Computed values

Crystal & Space group & Case & Theory & Remark & Result \\
\hline
GeSi4Sn & P3m1 & - & PET-OMAD-S (machine-learned potential) & - & lowest optical phonon at the zone centre (negative if imaginary) 34.67 cm⁻¹ \\
La2NiIr & P21/m & - & r2SCAN & - & states at Fermi level with spin-orbit coupling 0.58 per eV per atom; cohesive energy with spin-orbit coupling 5.21 eV/atom \\
ordered In0.25Ga0.75N & Cm & hole transport & r²SCAN with spin–orbit coupling & - & Seebeck coefficient at 600 K (doping 1e+18 per cm³) 667 μV/K; Seebeck coefficient at 600 K (doping 1e+19 per cm³) 470 μV/K; Seebeck coefficient at 600 K (doping 1e+20 per cm³) 284 μV/K; Seebeck coefficient at 600 K (doping 1e+21 per cm³) 144 μV/K \\
GaPr2 & Pnma & - & r2SCAN & - & reflectance (450 nm) 57 %; reflectance (550 nm) 57 %; reflectance (633 nm) 56 %; reflectance (650 nm) 56 % \\
CoIn3 & P42/mnm & - & r2SCAN & - & interband ε2 (3 eV) 37; interband ε2 (5 eV) 6.5 \\
L12 NbRu3 & - & - & WC & - & density of states within about 0.2 eV of the Fermi level 1.139 states/eV per atom; mean Fermi velocity 4.726 10⁵ m/s \\
La2O6PdSc & C2/m & neutral hydrogen interstitial defect (H_i), 30-atom supercell & r2SCAN & doubtful: the average over energy may be far from the value at the Fermi level itself, and can even change the other way & density of states within about 0.4 eV of the Fermi level 0.167 states/eV per atom \\
Ba2Ge2O7Zn & P-421m & substitutional aluminum impurity at the germanium site (AlGe) & r²SCAN with HSE06 band edges & - & transition level above valence band (0/-1) 1.66 eV; transition level below conduction band (0/-1) 3.38 eV \\
C8H9NO5S & P-1 & - & HSE06 & - & computed band gap 3.59 eV \\
Kr & Fm-3m & under 6 GPa & rVV10 & - & median energy of the optical transitions 12.11 eV \\
As4Ga2GeZn & I-4 & - & r²SCAN+rVV10 & - & volume 22.4 Å³/atom \\
Sr5P4 & Cmce & at 300 K & r²SCAN+rVV10 & - & lattice thermal conductivity 2.2 W/(m K); isotopically pure lattice thermal conductivity 2.2 W/(m K); lattice thermal conductivity in 100 nm grains 1.5 W/(m K); lattice thermal diffusivity 1.5 mm²/s; isochoric heat capacity 1.42 MJ/(m³ K); heat capacity weighted anharmonic linewidth percent of frequency 2.5 \\